{"formula": "CsH6I", "sg": "R-3m, No. 166", "xc": "DFT-HSE06", "unit cell volume (hexagonal axes, Z = 3) [Å³]": 484.8}